Calculated properties

* K2SrInCl5 [Cmc21]: r²SCAN+rVV10 mean Bader basin volume V$_{Bader}$ of K 21.4 Å³, mean Bader basin volume V$_{Bader}$ of Sr 18.7 Å³, mean Bader basin volume V$_{Bader}$ of In 35.0 Å³, mean Bader basin volume V$_{Bader}$ of Cl 37.1 Å³